Calculated properties

Q: What does DFT (PBEsol) give for orthorhombic Pd4Sn2BiSb (space group F222)?
A: The density of states within about 0.2 eV of the Fermi energy is 0.459 states/eV per atom.

Task: estimate the SCAN+rVV10 result for Ag3In (space group P63/mmc).
Answer: density of states within about 0.2 eV of the Fermi energy 0.295 states/eV per atom

Task: estimate the r2SCAN meta-GGA result for Hf2Al (space group I4/mmm).
Answer: density of states within about 0.2 eV of the Fermi energy 0.365 states/eV per atom, avg. Fermi velocity v_F 6.079 10⁵ m/s, isotropic shear modulus μ (Hill approximation) 53.15 GPa, modulus of elasticity (Hill average) 138.7 GPa, C11 151.0 GPa and C12 94.45 GPa

Q: What does r2SCAN+rVV10 give for tetragonal LaFeO3 (space group P4/mbm)?
A: The density of states within about 0.2 eV of the Fermi energy is 0.249 states/eV per atom, the degree of spin polarisation around E_F is -14.57 % and the highest spin magnetic moment among all atomic sites is 3.889 μ_B.
Measurements on LaFeO3 (Pnma) find an ordered moment of 4.6 μB (for Fe).

Task: estimate the HSE06 hybrid DFT result for the (110) surface of FeCo2Ga (space group Fm-3m) (4.0 Å film).
Answer: density of states within about 0.2 eV of the Fermi energy 0.321 states/eV per atom, degree of spin polarisation around E_F 5.68 % and highest spin magnetic moment among all atomic sites 3.221 μ_B

Q: What does HSE12+SOC give for tetragonal CaRuCoAs2 (space group I-4m2) (remark: doubtful: it relaxed to a cell whose proportions differ from the given one's by over 8%)?
A: The density of states within about 0.2 eV of the Fermi energy is 0.217 states/eV per atom.

Q: What does HSE06 hybrid DFT give for cubic LaScAl2 (space group Fm-3m) (on the lattice of LaScZn2)?
A: The density of states within about 0.2 eV of the Fermi energy is 0.299 states/eV per atom and the avg. Fermi velocity v_F is 5.611 10⁵ m/s.

Task: estimate the AM05 result for cubic Zr4BN3 (space group Pm-3m).
Answer: density of states within about 0.2 eV of the Fermi energy 0.313 states/eV per atom